HSE06+BSE gives ScGaAl8N10 (C2/m, no. 12) a binding energy of the lowest direct exciton of 0.361 eV, an energy of the lowest bright exciton of 4.432 eV and a refractive index at 589 nm with excitons of 2.300.

HSE06 + spin-orbit coupling predicts that CB electrons in ZnIn3AsTe4 (P1, no. 1) has a Seebeck coefficient at 300 K (doping 1e+18 per cm³) of -210 μV/K, a Seebeck coefficient at 300 K (doping 1e+19 per cm³) of -71 μV/K and a Seebeck coefficient at 300 K (doping 1e+20 per cm³) of -49 μV/K.

GW (G0W0@PBEsol) gives Li2SrCaAs2 (P-3m1, no. 164) a computed smallest direct gap of 2.180 eV.

PBEsol gives CsClF6 (R-3, no. 148) an elastic constant C33 of 29.22 GPa, an elastic constant C44 of 2.98 GPa, a Poisson's ratio (Hill average) of 0.290, a longitudinal speed of sound in a polycrystal of 2.256 km/s, a transverse speed of sound in a polycrystal of 1.227 km/s and an elastic Debye temperature of 156.4 K.

r²SCAN predicts that Mn3CrSe6 (R-3) has a density of 5.40 g/cm³, an energy above competing phases of 30 meV/atom, a cohesive energy of 3.61 eV/atom and a states at Fermi level of 0.35 per eV per atom.

r²SCAN gives BaCaCu2Zn2 (P-3m1) a plasma frequency of 4.49 eV, a rms Fermi velocity of 5.82 ×10⁵ m/s, a resistivity times mean free path of 16.4 ×10⁻¹⁶ Ω m², a lowest plasma frequency of 2.34 eV, a highest plasma frequency of 5.25 eV and a resistivity times mean free path along best axis of 12.7 ×10⁻¹⁶ Ω m².

r²SCAN+rVV10 gives GaSbSiSe2 (P63mc, no. 186) a magnetic moment of 0.0 μB per atom.

HSE06 + spin-orbit coupling predicts that holes in Mg2Si (Fm-3m) has a highest power factor over relaxation time (300 K) of 23 ×10¹⁰ W/(m K² s), a highest power factor over relaxation time (600 K) of 57 ×10¹⁰ W/(m K² s) and a highest power factor over relaxation time (900 K) of 99 ×10¹⁰ W/(m K² s).

vdW-DF3-opt2 gives AlSb (F-43m) a formation energy of -0.2 eV per atom. As measured, AlSb (F-43m) has a formation enthalpy of -12.034 kcal/mol (298 K).

r²SCAN gives NiAu4 (R-3m, no. 166) (remark: the magnetic order is undecided) a largest atomic moment of 0.98 μB, a magnetisation of 0.13 T, a size of the spin polarisation at Fermi level of 35 % and a lead of parallel spins over the best other order of 1.1 meV per magnetic atom.

r²SCAN + spin-orbit coupling predicts that electrons in LBO (LiB3O5) (Pna21) has a Seebeck coefficient at 600 K (doping 1e+18 per cm³) of -677 μV/K, a Seebeck coefficient at 600 K (doping 1e+19 per cm³) of -480 μV/K, a Seebeck coefficient at 600 K (doping 1e+20 per cm³) of -296 μV/K and a Seebeck coefficient at 600 K (doping 1e+21 per cm³) of -146 μV/K.

r²SCAN predicts that the Zr 3d core level of ZrV2O7 (Pa-3) (reference: zirconium, in space group 194) has a binding energy from the valence band top of 179.55 eV, a binding energy shift of 0.75 eV, an initial state part of the shift of -1.49 eV and a screening part of the shift of 2.24 eV.